When O_{i} in Al42.86O42.86N14.29 glass is calculated with HSE (remark: this method failed its lab check in oxides; a learned potential made the glass; the carrier often lies away from the defect), the standard deviation over sites of the -1/-2 transition level above the valence band edge is 0.19 eV and the standard deviation over sites of the +1/-2 transition level above the valence band edge is 0.31 eV.